First-principles data

formula; functional; minimum interfacial distance [angstrom]; dipole-induced potential shift at the interface [eV]
Im-3m Ta(110) on a R-3m CuFeO2(11-20) substrate; r2SCAN+rVV10; 2.00; 0.588
P4/mmm MnIr(112) on R-3m SrCN2(01-12); r2SCAN+rVV10; 2.05; 1.64